According to r²SCANh, PbMg(CO3)2 [R32] has a conventional cell volume (hexagonal axes, Z = 3) of 349.2 Å³.

According to DFT (PBEsol), CuInBr4 [No. 82] (remark: doubtful: two programs disagree under PBEsol) has a conventional cell volume (12 atoms) of 368.3 Å³ and a volume per atom of 30.69 Å³.